Calculated properties

P-doped ZnTe (10^18.25 cm⁻³) grown at 550 °C with an anion share of 0.45
functional: VASP (PBEsol with hybrid band edges)
log₁₀ of the hole density in cm⁻³: 18.10
log₁₀(compensating charge density/cm⁻³): 14.46
supersaturation of the dopant: 0.144 eV

As-doped MoS2 (10^15.7 cm⁻³) grown at 675 °C with an anion share of 1
functional: VASP (PBEsol with hybrid band edges)
log₁₀ of the hole density in cm⁻³: 15.43
acceptor level E_A: 0.196 eV
supersaturation of the dopant: 0.589 eV

CdTe grown at 500 °C with anion share 0.4, incorporating 25% MgTe and 10^17.5 arsenic atoms per cm³
functional: our DFT code (r²SCAN)
log₁₀ of the hole density in cm⁻³: 17.10
log₁₀(compensating charge density/cm⁻³): 12.46
supersaturation of the dopant: -0.151 eV

4H-SiC crystal grown in hydrogen (10^−1 bar, 1350 °C, anion share 1) with Al incorporated at 10^20.4 cm⁻³
functional: our DFT code (r²SCAN)
remark: hydrogen from H2 or its compound with the anion, whichever gives it the lower chemical potential
log₁₀ of the hole density in cm⁻³: 20.40
acceptor level E_A: 0.160 eV
log₁₀(compensating charge density/cm⁻³): 16.42
supersaturation of the dopant: 0.525 eV